Simulation summary

compound	symmetry	system	lab value	theory	result
KAgC$_{2}$	P4/mmm	-	-	vdW-DF2	lowest zone-center optical phonon frequency (negative if imaginary) 63.69 1/cm
Be$_{2}$SnGeP$_{2}$As$_{2}$	C2	-	-	r²SCAN	lowest zone-center optical phonon frequency (negative if imaginary) 104.5 1/cm
BaCdAsF	P4/nmm	-	-	GGA-PBEsol	lowest zone-center optical phonon frequency (negative if imaginary) 58.74 1/cm
ZnHgTe$_{2}$	P3m1	-1.5% equibiaxial strain in (11$\bar{2}$0)	-	r²SCAN	lowest zone-center optical phonon frequency (negative if imaginary) 15.19 1/cm
NbWB	Cmcm	-	-	GGA-PBEsol	lowest zone-center optical phonon frequency (negative if imaginary) 148.6 1/cm; electron-phonon coupling constant λ 0.262; mean free path of electrons at 300 K 13.54 nm
Nb$_{2}$Ni	Fmmm	-	-	HSE06	lowest zone-center optical phonon frequency (negative if imaginary) 131.9 1/cm
AgGaSi$_{5}$	P4/mmm	-	-	MACE-MPA-0 (machine-learned potential)	lowest zone-center optical phonon frequency (negative if imaginary) -181.7 1/cm
BaNiSn$_{3}$	I4mm	-	-	GGA-PBEsol	lowest zone-center optical phonon frequency (negative if imaginary) 76.83 1/cm
Ca$_{2}$MgSe$_{3}$	P$\bar{3}$m1	-	-	r²SCAN	lowest zone-center optical phonon frequency (negative if imaginary) 90.56 1/cm; mean phonon thermal conductivity κ$_{ph}$ at a temperature of 300 K 5.560 W/mK; basal-plane (⊥ c) lattice thermal conductivity at T = 300 K 5.086 W/mK; κ$_{ph}$ ∥ c at 300 K 6.506 W/mK; directionally averaged lattice thermal conductivity at 300 K without isotope scattering 5.812 W/mK
MgHf$_{2}$Au$_{3}$	P4/mmm	-	-	GGA-PBEsol	lowest zone-center optical phonon frequency (negative if imaginary) 52.74 1/cm
HfGeSi$_{2}$O$_{8}$	I$\bar{4}$m2	-	-	GGA-PBEsol	lowest zone-center optical phonon frequency (negative if imaginary) -68.48 1/cm; average ε$_{∞}$ 4.378; long-wavelength refractive index n$_{∞}$ averaged over polarisation directions 2.092
BaSi$_{2}$	P4$_{3}$32	+1% equibiaxial strain in (111)	-	GGA-PBEsol	lowest zone-center optical phonon frequency (negative if imaginary) 53.40 1/cm
VRhCoNi	Pmmm	-	-	MACE-MPA-0 (machine-learned potential)	lowest zone-center optical phonon frequency (negative if imaginary) 152.3 1/cm
Li$_{4}$SrSb$_{2}$	R$\bar{3}$m	-	-	GGA-PBEsol	lowest zone-center optical phonon frequency (negative if imaginary) 65.21 1/cm; average ε$_{∞}$ 9.589; long-wavelength refractive index n$_{∞}$ averaged over polarisation directions 3.097
AgAl7	Pmmm	-	-	GGA-PBEsol	lowest zone-center optical phonon frequency (negative if imaginary) 69.41 1/cm; electron-phonon coupling constant λ 0.508; mean free path of electrons at 300 K 13.31 nm
CuPt-ordered GaAlAs$_{2}$	-	P = 0.5 GPa	Al0.5Ga0.5As (alloy, F-43m) at ambient pressure: thermal conductivity = 11 W/(m K) (alloy)	r²SCAN	lowest zone-center optical phonon frequency (negative if imaginary) 69.17 1/cm; mean phonon thermal conductivity κ$_{ph}$ at a temperature of 300 K 43.78 W/mK; basal-plane (⊥ c) lattice thermal conductivity at T = 300 K 45.94 W/mK; κ$_{ph}$ ∥ c at 300 K 39.45 W/mK; directionally averaged lattice thermal conductivity at 300 K without isotope scattering 44.59 W/mK